compound	symmetry	method	remark	result
ZrTe3(001) (P21/m)/SrTiO3(100) (Pm-3m) interface	-	r2SCAN+rVV10	this method failed a lab check: work of separation	work of separation 0.433 J/m^2
GdB6	Pm-3m	DFT-r2SCAN	-	calculated energy gap 0.00 eV
Ni6SiC2F6	#162	DFT-HSE06	-	calculated smallest direct gap 0.648 eV
Sr4PbO5	I4	DFT (LDA)	doubtful: it includes the strain energy of another functional's geometry	formation enthalpy -2.70 eV atom⁻¹